r²SCAN+rVV10 run on macedonite (PbTiO3), chromium substitutional on titanium, sublattice concentration 1/8 finished: net spin magnetic moment per cell = 2 μ_B, largest local spin magnetic moment μ_spin = 1.757 μ_B
DFT-PBEsol run on NaSnGaF6 in P312, neutral Cu interstitial, 27-atom cell finished: net spin magnetic moment per cell = 1 μ_B, largest local spin magnetic moment μ_spin = 0.378 μ_B
r²SCAN+D4 run on BaSrTe2 in R3m, As substituting for Te (site 2 of 2), 1 in 14 finished: net spin magnetic moment per cell = 1 μ_B, largest local spin magnetic moment μ_spin = 0.608 μ_B
rSCAN run on 2H-WTe2 in P63/mmc, tin substitutional on tellurium, sublattice concentration 1/16 (remark: doubtful) finished: net spin magnetic moment per cell = 0.111 μ_B, largest local spin magnetic moment μ_spin = 0.018 μ_B